* Fm-3m Th(100) grown on Fd-3m C(100): r²SCAN+rVV10 (remark: this method failed a lab check: work of separation) work of separation 4.66 J/m²
* P4_2/mnm MgF2(100) grown on R-3c AlF3(01-12): r²SCAN+rVV10 work of separation 1.26 J/m², minimum interfacial distance 1.85 Å, interface dipole potential step ΔV -2.00 eV
* F-43m BN(110) grown on R-3c Ba3W2O9(01-12): r²SCAN+rVV10 work of separation 0.88 J/m², minimum interfacial distance 1.52 Å, interface dipole potential step ΔV 1.72 eV
* Pbam Ru5Si3(110) grown on Pm-3m HfIr3(110): r²SCAN+rVV10 work of separation 5.66 J/m², minimum interfacial distance 2.24 Å, interfacial contact potential -0.03 eV
* Pnnm InS(100) grown on Cmcm Ta3N5(001): r²SCAN+rVV10 work of separation 0.40 J/m², minimum interfacial distance 2.61 Å, interface dipole potential step ΔV 0.38 eV
* Cmmm Nb5B6(010) grown on Fm-3m SrSe(100): r²SCAN+rVV10 (remark: this method failed a lab check: work of separation) work of separation 1.17 J/m²
* Fm-3m LuS(100) grown on Fm-3m MgO(100): r²SCAN+rVV10 (remark: this method failed a lab check: work of separation) work of separation 0.538 J/m²
* Cmcm YGe(010) grown on Cmcm CaSO4(100): r²SCAN+rVV10 (remark: this method failed a lab check: work of separation) work of separation 0.54 J/m²
* Pnma GdScO3(001) grown on P-4m2 AlInP2(100) [zincblende (110)]: r²SCAN+rVV10 work of separation 2.10 J/m², minimum interfacial distance 1.79 Å, interface dipole potential step ΔV -1.56 eV
* Pbcn CaNb2O6(100) grown on F-43m ZnSe(110): r²SCAN+rVV10 work of separation 0.734 J/m², minimum interfacial distance 1.95 Å, interface dipole potential step ΔV -3.41 eV
* Pmn2_1 AgCd2GaS4(100) grown on F-43m AlAs(110): r²SCAN+rVV10 work of separation 0.78 J/m², minimum interfacial distance 2.27 Å, interface dipole potential step ΔV 0.15 eV
* Pnma YF3(101) grown on R-3m KLuS2(0001): r²SCAN+rVV10 work of separation 0.317 J/m², minimum interfacial distance 2.62 Å, interface dipole potential step ΔV 1.30 eV